| formula | symmetry | case | theory | remark | result |
|---|---|---|---|---|---|
| In3AsSe3 | Cm, monoclinic | - | derived from AMSET without the carriers' screening of phonons (r²SCAN's bands fitted to HSE06's, with spin-orbit coupling), and from the phonons' Boltzmann equation (r²SCAN+rVV10) | - | p-type zT_max at 600 K with κ_lat extrapolated from 300 K 0.36 |
| Pd8La3Sr | R3m, rhombohedral | - | r2SCAN | - | incompressibility 108 GPa |
| Sn2ZnCdO6 | R3, rhombohedral | - | r2SCAN | - | calculated density 6.99 g/cm^3; decomposition energy ΔEd (compound minus competing phases) 38 meV per atom; cohesive energy Ec 4.28 eV per atom |
| TaFeBa2O6 | Fm-3m, cubic | at the lattice parameters of Ba2AlTaO6 | r2SCAN | - | minimum optical phonon frequency ω_min at the Γ point (imaginary modes negative) 138.8 1/cm |
| ScYSr2Se4 | P2/m, monoclinic | - | r²SCAN+rVV10 | - | imaginary part of the interband dielectric function at 3 eV 0.56; imaginary part of the interband dielectric function at 5 eV 6.3 |
| Ca4N2S | Cmcm | electrons | r²SCAN + spin-orbit coupling | - | Seebeck coefficient at 600 K and a carrier concentration of 1e+18 cm⁻³ -502 μV K⁻¹; Seebeck coefficient at 600 K and a carrier concentration of 1e+19 cm⁻³ -307 μV K⁻¹; Seebeck coefficient at 600 K and a carrier concentration of 1e+20 cm⁻³ -140 μV K⁻¹; Seebeck coefficient at 600 K and a carrier concentration of 1e+21 cm⁻³ -68 μV K⁻¹ |
| UGd3O4Br4 | Amm2, orthorhombic | 155Gd Mössbauer spectrum | r²SCAN+rVV10 | - | average isomer shift relative to the SmPd3 source 0.55 mm/s |
| RhPd3Cu12 | P4/mmm | - | r2SCAN | - | resistivity–mean free path product along the worst axis 10.2 ×10⁻¹⁶ Ω m² |
| M-NbNdO4 | - | calculated at 300 K | r2SCAN | - | 3rd-order/2nd-order force ratio in percent for thermal displacements with classical statistics 14; percentage contribution of four-phonon processes to the scattering of heat-carrying phonons 15; percentage contribution of tunneling to thermal conductivity 11 |
| BaHfB2O6 | R-3c, rhombohedral | Hf_{Ba} defect | r²SCAN with HSE06 band edges | - | (2+/+) charge transition level above the VBM 4.10 eV; (2+/+) charge transition level below the CBM 2.50 eV; (+/0) charge transition level above the VBM 4.66 eV; donor ionization energy (+/0) 1.93 eV; acceptor ionization energy (0/−) 5.21 eV; (0/−) charge transition level below the CBM 1.39 eV |
| BaSrMnSbO6 | F-43m | - | r2SCAN | - | near-Fermi-level density of states (DOS, window half-width ≈ 0.2 eV) 0.148 states/eV per atom; spin polarisation near the Fermi level 100 %; maximum site-projected spin moment 3.717 μB |
| Ga3CuSc2 | P3m1, trigonal | - | r²SCAN+SOC | - | atomic volume 17.2 A^3/atom |
| Hf4ZrC4 | I4/m | - | r2SCAN | - | atomic volume 14.0 A^3/atom |
| KNb3O8 | Cmcm | (010) surface, ending in K over 2 O | r2SCAN | - | E_surf 0.23 J m-2 |
| Pd4YLa2Ge3 | P-4m2, tetragonal | - | r2SCAN | - | imaginary part of the interband dielectric function at 3 eV 9.1; imaginary part of the interband dielectric function at 5 eV 7.6 |
| Eu2Ti2O7 | Fd-3m | - | r²SCAN shifted to the HSE06 gap | - | static index of refraction (electronic only) 2.18; ε_inf 4.74; refractive index at 589 nm 2.25; Abbe number Vd 20; photon energy hν at the 1 per micron onset of direct absorption 3.34 eV; calculated absorption threshold measured from the band-gap energy 0.20 eV |
| Nb3PbS6 | P63/mcm, hexagonal | - | r2SCAN | - | atomic volume 22.0 A^3/atom |
| Be2K2Rb4O5 | C2/m, monoclinic | - | r2SCAN | - | electron occupation of the 4p subshell per rubidium atom 5.9; centroid of the occupied Rb 4p PDOS (E_VBM = 0) -10.73 eV; electron occupation of the 3p subshell per potassium atom 6.0; centroid of the occupied K 3p PDOS (E_VBM = 0) -13.31 eV; electron occupation of the 2p subshell per oxygen atom 5.3; centroid of the occupied O 2p PDOS (E_VBM = 0) -1.22 eV |
| C16H16O5S | P-1, triclinic | F_{O} defect, 2i Wyckoff site with reduced coordinates (0.1, 0.23, 0.45) | r²SCAN+rVV10 with HSE06 band edges | further charges may be stable | (+/0) charge transition level above the VBM 1.11 eV; donor ionization energy (+/0) 2.70 eV |
| C3H9Li2NO7S | P-1, triclinic | - | r²SCAN + spin-orbit coupling | - | spin-orbit-induced spin splitting in the valence band 0.00 meV; valence-band spin-splitting constant 0.00 eV Å; SOC-induced conduction-band spin splitting 0.00 meV; conduction band spin splitting parameter αc 0.00 eV Å |
| RhMgF6 | R-3, rhombohedral | - | r2SCAN | - | mean combined spin moment of each Rh atom and the polarization it induces 1 μB |
| Np2LiF8 | C2/m, monoclinic | - | r²SCAN+U | - | Vzz at the Li nucleus 0.30 ×10²¹ V/m²; ηQ(Li) 0.03; unsigned quadrupole coupling constant (QCC) of Li 0.287 MHz; highest nuclear quadrupole resonance frequency of lithium 0.143 MHz |
| β-PdCl2 | - | - | r²SCAN+rVV10 | - | effective mass of electrons in the (001) plane 2.7 mₑ; me* along c 1.7 mₑ |
| SbO5As | P212121, orthorhombic | calculated at 300 K | r2SCAN | - | median MFP of heat-carrying phonons 56 nm; median vg (heat carriers) 2.9 km/s; median relaxation time of heat-carrying phonons 18 ps |
| MoTl2O4 | C2, monoclinic | - | r²SCANh | without LO-TO splitting | maximum zone-center phonon frequency (no LO-TO splitting) 918 1/cm |
| OsNa4H6 | R-3c, rhombohedral | - | r2SCAN | - | F_vib including zero-point energy at 50 K 116 meV per atom; F_vib including zero-point energy at 100 K 114 meV per atom; F_vib including zero-point energy at 200 K 104 meV per atom; F_vib including zero-point energy at 298 K 88 meV per atom; F_vib including zero-point energy at 600 K 11 meV per atom; F_vib including zero-point energy at 1000 K -138 meV per atom |
| Ni2CoMgN | P2/m, monoclinic | - | PBEsol | - | near-Fermi-level density of states (DOS, window half-width ≈ 0.4 eV) 0.664 states/eV per atom; spin polarisation near the Fermi level -17.62 %; maximum site-projected spin moment 1.018 μB |
| Ba2In2O5 | Ima2 | - | r2SCAN | - | elastic constant C11 156 GPa; elastic constant C12 91.2 GPa; elastic constant C13 77.3 GPa; elastic constant C22 154 GPa; elastic constant C23 59.6 GPa; elastic constant C33 164 GPa |
| Bi2Ag2NaCs3 | Pm, monoclinic | - | r²SCAN+rVV10 | - | formation energy relative to the convex hull 46 meV per atom; cohesive energy Ec 2.23 eV per atom; calculated density 5.55 g/cm^3; ΔEf with SOC -0.356 eV per atom |
| GaLaCaO4 | Pnma, orthorhombic | electrons | r²SCAN + spin-orbit coupling | - | peak thermoelectric power factor per relaxation time at 300 K 2.8 ×10¹⁰ W/(m K² s); peak thermoelectric power factor per relaxation time at 600 K 7.9 ×10¹⁰ W/(m K² s); peak thermoelectric power factor per relaxation time at 900 K 14 ×10¹⁰ W/(m K² s) |
| Ba4O3 | P-43m | - | r²SCAN + spin-orbit coupling | The undoped crystal's own electrons and holes change the coefficient by 10 μV/K or more up to 10¹⁸ per cm³ at 300 K, up to 10¹⁹ at 600 K and up to 10²⁰ at 900 K, and the second set's often at heavier doping and lower temperature too. Those values, of which some even have their sign reversed, hang on the gap, and on giving electrons and holes the same relaxation time. r2SCAN usually makes a gap too narrow. HSE06 gives these bands a gap of 0.46 eV | S (undoped, τ ∝ 1/DOS, 300 K) 32 μV K⁻¹; S (undoped, τ ∝ 1/DOS, 600 K) -2 μV K⁻¹; S (undoped, τ ∝ 1/DOS, 900 K) -2 μV K⁻¹ |
| IrCoBaP2 | I-4m2, tetragonal | - | r2SCAN | - | incompressibility 103 GPa |